When the (001) surface plane of BC$_{2}$Ta$_{3}$ (I4$_{1}$/amd, no. 141) is calculated with DFT (r2SCAN), the work function is 3.1 eV.

We ran DFT (r2SCAN) on the (010) surface of Pd4GaSi (Pmc21) and found that its work function is 4.5 eV.

When the (103) surface plane of BaGe$_{2}$Mn$_{2}$ (I4/mmm, no. 139) (outermost layer Mn, subsurface Ge) is calculated with DFT (r2SCAN), the work function is 3.4 eV.

When the (001) surface of ZrCoSi (Pnma) (14.1 Å film) is calculated with r2SCAN+SOC, the work function is 3.4 eV.

When the (010) surface plane of Ga$_{2}$La$_{5}$Ni (Pbam, no. 55) (outermost layer Ga, subsurface La) is calculated with DFT (r2SCAN), the work function is 3.0 eV.

When the (021) surface plane of cementite-type triiron boride is calculated with DFT (r2SCAN), the work function is 4.4 eV.

We ran DFT (r2SCAN) on the (001) surface plane of CuGe$_{6}$Ho$_{2}$ (Amm2, no. 38) (outermost layer 2 Ge, subsurface Cu) and found that its work function is 5.3 eV.

We ran DFT (r2SCAN) on the (001) surface of Y3Mg2Ir2PdZn (Amm2) (ending in 2 Mg over Ir2Pd) and found that its work function is 3.6 eV.

We ran r2SCAN+rVV10 on the (11-1) surface of SrAs3 (C2/m) (ending in half a plane of As over Sr) and found that its work function is 3.2 eV.

When the (112) surface of Mg2Pd2Ga (Immm) is calculated with DFT (r2SCAN), the work function is 4.2 eV.

When the (20$\bar{1}$) surface plane of C$_{4}$Sc$_{5}$Ta (C2/m, no. 12) (outermost layer half a plane of Sc, subsurface Sc and 2 C) is calculated with DFT (r2SCAN), the work function is 3.0 eV.

We ran DFT (r2SCAN) on the (011) surface plane of NdZn$_{2}$ (Imma, no. 74) (outermost layer NdZn, subsurface Zn) and found that its work function is 3.0 eV.